LDA gives NbGaO4 (C2/m) a cell volume of 292.8 Å³ and a number of formula units Z of 4.

r2SCAN predicts that AlCuF5 (Pmma) has a cell volume (Z = 2) of 155.7 Å³ and a volume per atom of 11.12 Å³.

SevenNet-l3i5 (machine-learned potential) gives Pd2LaMgGe2 (P-3m1) a cell volume (6 atoms) of 117.9 Å³.

r2SCAN+rVV10 gives Bi3InS6 (P21/m) a cell volume of 506.8 Å³ and a number of atoms in the cell of 20.

r2SCAN+SOC gives Zn2AuBa (R-3m) a cell volume (hexagonal axes) of 298.9 Å³ and a number of formula units Z of 3.

PBEsol gives K2Br3 (R-3c) a cell volume (hexagonal axes, 30 atoms) of 1039 Å³.

HISS gives TaS2 (P42/mnm) a cell volume of 119.3 Å³ and a number of atoms in the cell of 6.

PET-MAD-S 1.6 (machine-learned potential) predicts that TlNaTe2 (I-4m2) has a cell volume (8 atoms) of 255.2 Å³.

r2SCAN gives Pt4Sc4La5 (I4/m) a cell volume (Z = 2) of 671.6 Å³.

PBE predicts that Fe8Pr6Mg15C (Fm-3m) has a cell volume of 2546 Å³, a number of formula units Z of 4 and a volume per atom of 21.22 Å³.

PBE+D3 gives Cd (R-3m) a cell volume (hexagonal axes) of 70.14 Å³ and a number of atoms in the cell of 3.

PET-MAD-S 1.6 (machine-learned potential) gives Al2YInN4 (I-4) a cell volume (16 atoms) of 212.2 Å³.

HSE06 predicts that ZrLa2CaO6 (R-3) has a cell volume (hexagonal axes, 30 atoms) of 447.1 Å³ and a volume per atom of 14.90 Å³.

r2SCAN predicts that Co9YLa2 (R-3m) has a cell volume (hexagonal axes) of 555.5 Å³ and a number of formula units Z of 3.

r2SCAN+D3(BJ) gives Pt2Te3 (R-3m) a cell volume (hexagonal axes, 30 atoms) of 713.7 Å³ and a volume per atom of 23.79 Å³.

HSE06 predicts that O3-NaScO2 (R-3m) has a cell volume (hexagonal axes, 12 atoms) of 140.0 Å³ and a volume per atom of 11.67 Å³.